First-principles data

La3LuSe6 [Pnnm]
functional: revPBE
E_form: -1.9 eV per atom

Cu2MgGeSe4 [I-42m], negative charge carriers (e⁻)
functional: HSE06 + SOC
peak τ-scaled power factor σS²/τ at 300 K under the constraint abs(S) ≥ 100 μV K⁻¹: 1.5 ×10¹⁰ W/(m K² s)
peak τ-scaled power factor σS²/τ at 600 K under the constraint abs(S) ≥ 100 μV K⁻¹: 6.7 ×10¹⁰ W/(m K² s)
peak τ-scaled power factor σS²/τ at 900 K under the constraint abs(S) ≥ 100 μV K⁻¹: 22 ×10¹⁰ W/(m K² s)

K3Zn2F7 [I4/mmm]
functional: r²SCAN+D3(BJ)-ATM
softest optical mode frequency at q = 0 (negative if unstable): 64.71 cm⁻¹
orientationally averaged electronic relative permittivity ε_r,∞: 2.170
long-wavelength index of refraction (isotropic average): 1.473
birefringence (n_e − n_o): -0.006

Sr2Pt3Zn6 [P-62m]
functional: DFT (r2SCAN)
interband ε_2 at 3 eV: 7.9
interband ε_2 at 5 eV: 4.2